* Y3ZnAlIn (space group No. 139): LDA (remark: doubtful: it includes the strain energy of another functional's geometry) alloy formation enthalpy from the P4/mmm parent compounds Y3ZnAl2 and Y3ZnIn2 9.514 meV atom⁻¹